PET-OMat-S (machine-learned potential) run on ZnMnSn in P4/nmm (remark: not the ground state) finished: VRH shear modulus G = 38.51 GPa, Young's modulus (Voigt–Reuss–Hill average) = 96.19 GPa, elastic stiffness constant C11 = 102.3 GPa, elastic stiffness constant C12 = 39.07 GPa, elastic stiffness constant C13 = 36.18 GPa, elastic stiffness constant C33 = 155.4 GPa
PBEsol run on Ga₅AlP₂Sb₄ in P3m1 finished: VRH shear modulus G = 33.39 GPa, Young's modulus (Voigt–Reuss–Hill average) = 84.22 GPa, elastic stiffness constant C11 = 105.8 GPa, elastic stiffness constant C12 = 36.87 GPa, elastic stiffness constant C13 = 30.29 GPa, elastic stiffness constant C33 = 122.7 GPa
AM05 run on MgGa₂Se₄ (magnesium gallium selenide) in Fd-3m finished: VRH shear modulus G = 20.80 GPa, Young's modulus (Voigt–Reuss–Hill average) = 56.03 GPa, elastic stiffness constant C11 = 71.64 GPa, elastic stiffness constant C12 = 55.76 GPa, elastic stiffness constant C44 = 38.72 GPa
PBEsol run on YAlSi₂O₇ in C2 finished: VRH shear modulus G = 72.81 GPa, Young's modulus (Voigt–Reuss–Hill average) = 189.3 GPa, νH = 0.300, vL (polycrystal) = 8.055 km s⁻¹, S-wave velocity of the polycrystalline material = 4.307 km s⁻¹
PET-MAD-S 1.6 (machine-learned potential) run on Mo₂Ga in I4/mmm finished: VRH shear modulus G = 81.67 GPa, Young's modulus (Voigt–Reuss–Hill average) = 210.1 GPa, elastic stiffness constant C11 = 265.4 GPa, elastic stiffness constant C12 = 120.9 GPa, elastic stiffness constant C13 = 120.5 GPa, elastic stiffness constant C33 = 223.2 GPa
rev-vdW-DF2 run on BaVI₄ in P2/m finished: VRH shear modulus G = 7.42 GPa, Young's modulus (Voigt–Reuss–Hill average) = 19.01 GPa, highest spin moment of any atom = 2.618 Bohr magnetons, νH = 0.281
PET-OMat-S (machine-learned potential) run on MgZrNi4 in F-43m finished: VRH shear modulus G = 76.13 GPa, Young's modulus (Voigt–Reuss–Hill average) = 195.4 GPa, elastic stiffness constant C11 = 228.2 GPa, elastic stiffness constant C12 = 111.6 GPa, elastic stiffness constant C44 = 91.00 GPa, νH = 0.283
PET-OMat-S (machine-learned potential) run on Eu2Zn2GeSn in P-6m2 finished: VRH shear modulus G = 27.18 GPa, Young's modulus (Voigt–Reuss–Hill average) = 66.26 GPa, elastic stiffness constant C11 = 106.5 GPa, elastic stiffness constant C12 = 23.74 GPa, elastic stiffness constant C13 = 31.56 GPa, elastic stiffness constant C33 = 32.00 GPa
BEEF-vdW run on Ca₂PtO₄ in Cmmm finished: VRH shear modulus G = 49.96 GPa, Young's modulus (Voigt–Reuss–Hill average) = 126.9 GPa, νH = 0.271, vL (polycrystal) = 5.442 km s⁻¹, S-wave velocity of the polycrystalline material = 3.053 km s⁻¹
rVV10 run on Te5Se3O18 in R3 finished: VRH shear modulus G = 23.39 GPa, Young's modulus (Voigt–Reuss–Hill average) = 60.52 GPa, highest Γ-point phonon frequency of the simulation cell = 727.1 1/cm, Te₄O₉–Se₄O₉ mixing energy (R-3 endmembers as reference) = -25.71 meV per atom, νH = 0.294
EAM (force field) run on Ti3Mo2Pt in P4/mmm finished: VRH shear modulus G = 68.24 GPa, Young's modulus (Voigt–Reuss–Hill average) = 181.0 GPa, elastic stiffness constant C11 = 233.7 GPa, elastic stiffness constant C12 = 142.3 GPa, elastic stiffness constant C13 = 146.7 GPa, elastic stiffness constant C33 = 224.7 GPa
PET-MAD-S 1.6 (machine-learned potential) run on NbTi₅C₆ in P-3m1 finished: VRH shear modulus G = 177.2 GPa, Young's modulus (Voigt–Reuss–Hill average) = 428.8 GPa, elastic stiffness constant C11 = 479.1 GPa, elastic stiffness constant C12 = 126.1 GPa, elastic stiffness constant C13 = 137.6 GPa, elastic stiffness constant C33 = 457.2 GPa
PET-OMat-S (machine-learned potential) run on KLiPdCl₆ in P312 finished: VRH shear modulus G = 6.61 GPa, Young's modulus (Voigt–Reuss–Hill average) = 17.16 GPa, elastic stiffness constant C11 = 26.85 GPa, elastic stiffness constant C12 = 10.42 GPa, elastic stiffness constant C13 = 8.84 GPa, elastic stiffness constant C33 = 19.51 GPa
Stillinger-Weber (force field) run on ordered Hg₀.₇₅Zn₀.₂₅Se₀.₅Te₀.₅ in R3m finished: VRH shear modulus G = 16.79 GPa, Young's modulus (Voigt–Reuss–Hill average) = 45.17 GPa, elastic stiffness constant C11 = 68.54 GPa, elastic stiffness constant C12 = 36.46 GPa, elastic stiffness constant C13 = 36.74 GPa, elastic stiffness constant C33 = 83.10 GPa
PBEsol run on Sr₂TlTaO₆ in C2/m finished: VRH shear modulus G = 50.21 GPa, Young's modulus (Voigt–Reuss–Hill average) = 134.7 GPa, νH = 0.341, vL (polycrystal) = 5.165 km s⁻¹, S-wave velocity of the polycrystalline material = 2.535 km s⁻¹
MACE-MPA-0 (machine-learned potential) run on Ba₂Bi₂S₅ in C2/m finished: VRH shear modulus G = 15.20 GPa, Young's modulus (Voigt–Reuss–Hill average) = 41.17 GPa, νH = 0.354, vL (polycrystal) = 3.635 km s⁻¹, S-wave velocity of the polycrystalline material = 1.726 km s⁻¹, Debye characteristic temperature from elastic data = 184.3 K
LDA+U run on elpasolite Cs₂KCrF₆ finished: VRH shear modulus G = 23.76 GPa, Young's modulus (Voigt–Reuss–Hill average) = 61.71 GPa, elastic stiffness constant C11 = 101.9 GPa, elastic stiffness constant C12 = 25.74 GPa, elastic stiffness constant C44 = 17.15 GPa, highest spin moment of any atom = 2.530 Bohr magnetons
MACE-MPA-0 (machine-learned potential) run on HfRuRhIn in P-43m finished: VRH shear modulus G = 78.95 GPa, Young's modulus (Voigt–Reuss–Hill average) = 206.3 GPa, highest Γ-point phonon frequency of the simulation cell = 218.3 1/cm, E − E(F-43m ordering) = -7.100 meV per atom, νH = 0.306, vL (polycrystal) = 4.805 km s⁻¹
MACE-MPA-0 (machine-learned potential) run on ordered Zr₀.₇₅Ti₀.₂₅Sb in P-3m1 finished: VRH shear modulus G = 50.25 GPa, Young's modulus (Voigt–Reuss–Hill average) = 127.9 GPa, highest Γ-point phonon frequency of the simulation cell = 215.0 1/cm, E − E(P3m1 ordering) = 4.083 meV per atom, νH = 0.272, vL (polycrystal) = 4.779 km s⁻¹
MACE-MPA-0 (machine-learned potential) run on Ta₂Mo₃C₂N₃ in P3m1 finished: VRH shear modulus G = 105.6 GPa, Young's modulus (Voigt–Reuss–Hill average) = 287.5 GPa, elastic stiffness constant C11 = 521.3 GPa, elastic stiffness constant C12 = 249.8 GPa, elastic stiffness constant C13 = 233.8 GPa, elastic stiffness constant C33 = 637.5 GPa
MACE-MPA-0 (machine-learned potential) run on Ag₂AuSbTe₄ in I-42m finished: VRH shear modulus G = 6.59 GPa, Young's modulus (Voigt–Reuss–Hill average) = 18.64 GPa, elastic stiffness constant C11 = 41.43 GPa, elastic stiffness constant C12 = 33.43 GPa, elastic stiffness constant C13 = 33.79 GPa, elastic stiffness constant C33 = 40.68 GPa
SevenNet-l3i5 (machine-learned potential) run on Mn₅Pt in P-62m finished: VRH shear modulus G = 74.23 GPa, Young's modulus (Voigt–Reuss–Hill average) = 204.9 GPa, elastic stiffness constant C11 = 390.4 GPa, elastic stiffness constant C12 = 251.6 GPa, elastic stiffness constant C13 = 203.6 GPa, elastic stiffness constant C33 = 463.8 GPa
PET-OMat-S (machine-learned potential) run on ordered KSnAs₀.₅Sb₀.₂₅P₀.₂₅ in Cm finished: VRH shear modulus G = 13.56 GPa, Young's modulus (Voigt–Reuss–Hill average) = 34.17 GPa, νH = 0.260, vL (polycrystal) = 3.290 km s⁻¹, S-wave velocity of the polycrystalline material = 1.874 km s⁻¹, Debye characteristic temperature from elastic data = 192.4 K
MACE-MPA-0 (machine-learned potential) run on ordered GeS₀.₂₅Te₀.₇₅ in R3m finished: VRH shear modulus G = 15.57 GPa, Young's modulus (Voigt–Reuss–Hill average) = 40.29 GPa, elastic stiffness constant C11 = 66.68 GPa, elastic stiffness constant C12 = 20.55 GPa, elastic stiffness constant C13 = 25.75 GPa, elastic stiffness constant C33 = 32.78 GPa